Computed values

compound & symmetry & case & method & result & expt. \\
\hline
Hg2SnSiAs4 & I-4 & - & r²SCAN+rVV10 & energy above hull (E_hull) 31 meV per atom; cohesive energy 2.79 eV per atom; Fermi-level density of states 0.002 per eV per atom; bare Sommerfeld coefficient 0.040 mJ/(mol K²); volumetric mass density 6.80 g cm⁻³; ΔHf (incl. SOC) -0.049 eV per atom & - \\
ScIn(BO₃)₂ & R-3 & - & r²SCAN & S_vib(50 K) 5 J/(mol K); S_vib(100 K) 28 J/(mol K); S_vib(200 K) 88 J/(mol K); S_vib(298 K) 143 J/(mol K); S_vib(600 K) 273 J/(mol K); S_vib(1000 K) 387 J/(mol K) & - \\
Mo₃SnN & Pm-3m & - & r²SCAN & energy above hull (E_hull) 131 meV per atom; cohesive energy 5.08 eV per atom; Fermi-level density of states 0.53 per eV per atom; bare Sommerfeld coefficient 6.25 mJ/(mol K²); volumetric mass density 9.67 g cm⁻³; ΔHf (incl. SOC) -0.085 eV per atom & - \\
NbSbO₄ & Pna2₁ & - & r²SCAN & Cv(50 K) 20.4 J/(mol K); Cv(100 K) 51.6 J/(mol K); Cv(200 K) 94.2 J/(mol K); Cv(298 K) 116.4 J/(mol K); Cv(600 K) 139.2 J/(mol K); Cv(1000 K) 145.8 J/(mol K) & - \\
LaFeGa4 & Pmma & - & r²SCAN & energy above hull (E_hull) 107 meV per atom; cohesive energy 3.71 eV per atom; Fermi-level density of states 0.39 per eV per atom; bare Sommerfeld coefficient 5.46 mJ/(mol K²); volumetric mass density 7.13 g cm⁻³ & - \\
LaZr₄S₈ & R-3m & - & r²SCAN & energy above hull (E_hull) 21 meV per atom; cohesive energy 5.84 eV per atom; Fermi-level density of states 0.30 per eV per atom; bare Sommerfeld coefficient 9.4 mJ/(mol K²); volumetric mass density 4.00 g cm⁻³ & - \\
YZn₃Ru₂ & Cmmm & - & PBEsol+DMFT & Sommerfeld parameter γ 11.178 mJ/(mol K²) & - \\
Y₅Ge₂O₁₂ & C2/m & - & r²SCAN & S_vib(50 K) 15 J/(mol K); S_vib(100 K) 76 J/(mol K); S_vib(200 K) 226 J/(mol K); S_vib(298 K) 359 J/(mol K); S_vib(600 K) 650 J/(mol K); S_vib(1000 K) 882 J/(mol K) & - \\
La₂YCoIn & P4/mmm & - & r²SCAN & energy above hull (E_hull) 81 meV per atom; cohesive energy 4.10 eV per atom; Fermi-level density of states 0.87 per eV per atom; bare Sommerfeld coefficient 10.30 mJ/(mol K²); volumetric mass density 6.24 g cm⁻³ & - \\
IrZn₄Ga & C2/c & - & r²SCAN & energy above hull (E_hull) 100 meV per atom; cohesive energy 2.81 eV per atom; Fermi-level density of states 0.15 per eV per atom; bare Sommerfeld coefficient 2.16 mJ/(mol K²); volumetric mass density 10.02 g cm⁻³; ΔHf (incl. SOC) -0.165 eV per atom & - \\
zincblende cadmium(II) sulfide (CdS) & - & - & r²SCAN, quasi-harmonic to first order, at constant pressure, with the electrons' part, if any & heat capacity at constant pressure at room temperature (r2SCAN) 46.4 J/(mol K) & CdS (P63mc): heat capacity = 46.2 J/(mol K) \\
Ti4AlGaO2 & P-6m2 & 1 + 1 superlattice & PBEsol+DMFT & Sommerfeld parameter γ 15.232 mJ/(mol K²) & - \\